First-principles data

r2SCAN meta-GGA predicts that Ag10Si4O13 [P-1] has a bulk modulus of 73 GPa.

r2SCAN meta-GGA gives Hf$_{5}$Si$_{4}$ [#92] a states at the Fermi level per eV per atom of its element (Hf 5d) of 0.76 and a states at the Fermi level per eV per atom of its element (Si 3p) of 0.12.

r2SCAN+SOC predicts that electrons in C4H9NaO7 [P-1] has a highest power factor over relaxation time (300 K) of 5.7 ×10¹⁰ W/(m K² s), a highest power factor over relaxation time (600 K) of 9.5 ×10¹⁰ W/(m K² s) and a highest power factor over relaxation time (900 K) of 9.9 ×10¹⁰ W/(m K² s).

DFT (PBEsol) gives Co$_{2}$Ru$_{3}$ [#139] ([001] axis strained by +2.4%, remaining dimensions unchanged) (remark: doubtful) a net moment of 0.49 μB per atom.

HSE06 hybrid DFT predicts that the vacancy–F complex (VO–FO) in C-type Sc$_{2}$O$_{3}$ has a metastable transition level above valence band (-2/-3) of 5.56 eV and a metastable transition level below conduction band (-2/-3) of 0.14 eV.

PET-OMAD-S+D3(BJ) (machine-learned potential) predicts that CdSbBr [#11] has a Poisson's ratio (Hill average) of 0.294.

r2SCAN with HSE06 band edges predicts that F vacancy in TmMoO4F [C2/m] (remark: further charges may be stable) has a zero phonon line (hole capture at charge 0) of 3.56 eV, a relaxation energy (hole capture at charge 0) of 1.26 eV, a mean phonon energy (hole capture at charge 0) of 74 meV, a lower bound on the Huang Rhys factor (hole capture at charge 0) of 17.1, a classical barrier to nonradiative capture (hole capture at charge 0) of 1.05 eV and an emission peak if radiative (hole capture at charge 0) of 2.30 eV.

r2SCAN with HSE06 band edges predicts that the O vacancy (VO) in TiO$_{2}$-II [#60] (remark: further charges may be stable) has a unpaired electrons (charge +2) of 0.00 and a unpaired electrons (charge +1) of 1.

r2SCAN meta-GGA gives ZnCuLaP$_{2}$ [#156] a rms displacement at 298 K (P, c) of 0.078 Å and a rms displacement at 298 K (P, perpendicular to c) of 0.082 Å.

r2SCAN meta-GGA gives the Li–Y complex ($\mathrm{Li_{i}}$–$\mathrm{Y_{Hf}}$) in monoclinic HfO$_{2}$ (remark: some electrons of Y_Hf–Li_i(-2) may be the host's own) a metastable transition level above valence band (-1/-2) of 4.83 eV.

BEEF-vdW predicts that ordered InAlTe$_{1.5}$S$_{1.5}$ [#8] (remark: doubtful: the cell and its end members may not have kept one structure) has an energy of mixing from InAlS3 and InAlTe3 in the C2/m structure of 35.28 meV/atom.

r2SCAN+rVV10 gives Na₃ScSb₂Te₆ [C2/m, no. 12] an energy of formation of -0.82 eV per atom.

r2SCAN with HSE06 band edges gives O-site N (NO) in alpha-PbO2-type GeO$_{2}$ (in the growth regime where the defect forms most readily) a formation energy with Fermi level in mid gap of 2.55 eV.

r2SCAN+rVV10 predicts that Y$_{4}$GeTe$_{3}$ [#139] has an energy of formation of -1.51 eV per atom.

r2SCAN+U and HSE06 gives FeZn$_{2}$SbO$_{6}$ [#146] an elastic constant (C11) of 342 GPa, an elastic constant (C12) of 163 GPa, an elastic constant (C13) of 129 GPa, an elastic constant (C33) of 281 GPa, an elastic constant (C44) of 74.9 GPa and an elastic constant (C14) of 3.4 GPa.

r2SCAN+rVV10 gives GaSc$_{7}$I$_{12}$ [#148] an energy above hull of 0.0 meV/atom, a cohesive energy of 3.77 eV/atom, a density of 4.91 g/cm³ and a formation energy with spin-orbit coupling of -1.252 eV/atom.

r2SCAN+U predicts that V$_{3}$O$_{11}$P$_{2}$ [#14] has an electron density of states mass of 6.7 m_e, an effective density of conduction states at 300 K of 4.3e+20 per cm³, a distance to the next conduction band of its spin of 0.00 eV, a distance to the conduction bottom of the other spin of 0.86 eV, a hole mass of 9.5 m_e and a hole density of states mass of 7.9 m_e.

r2SCAN meta-GGA gives GaSrPO [#186] a largest Pockels coefficient of 2.12 pm/V, a largest n3r of 21.1 pm/V and a largest n3r over the permittivity along the field of 2.05 pm/V.

HSE06+SOC gives valence-band holes in Bi$_{2}$Se$_{2}$S [#166] a Seebeck coefficient at 900 K (doping 1e+18 per cm³) of -38 μV/K, a Seebeck coefficient at 900 K (doping 1e+19 per cm³) of 138 μV/K, a Seebeck coefficient at 900 K (doping 1e+20 per cm³) of 238 μV/K and a Seebeck coefficient at 900 K (doping 1e+21 per cm³) of 121 μV/K.

r2SCAN meta-GGA predicts that Cs3NaOs2O9 [P63/mmc] has a sizes of spin moments (with spin-orbit coupling, Os) of 0.32 μB.

HSE06 hybrid DFT gives P-site As (AsP) in ordered In$_{0.5}$Al$_{0.5}$P$_{0.25}$Sb$_{0.75}$ [#115] (1 out of 4) a calculated widest gap near the Fermi level of 1.039 eV and a calculated gap between filled and empty levels of 1.039 eV.

HSE06 hybrid DFT predicts that P-site O (OP) in triclinic RuP$_{4}$ (2i site at (0.27, 0.43, 0.45)) has a transition level above valence band (+1/0) of 1.01 eV, a transition level below conduction band (+1/0) of 0.91 eV, a transition level above valence band (0/-1) of 1.47 eV and a transition level below conduction band (0/-1) of 0.45 eV.

DFT (PBEsol) gives UK$_{2}$Br$_{6}$ [#225] (remark: doubtful) a density of states within about 0.2 eV of the Fermi level of 1.112 states/eV per atom and a spin polarisation near the Fermi level of 100 %.

r2SCAN meta-GGA gives a substitutionally disordered alloy of Zn$_{0.75}$Ni$_{0.25}$O [#186] an energy of formation of -1.43 eV per atom.